First-principles data

ordered Mg0.6Zn0.4S (#71), -3% strain applied along the [010] axis by GGA-PBEsol → longest distance from Mg to its first shell of neighbours 2.614 Å, mean transverse strain 0.788 %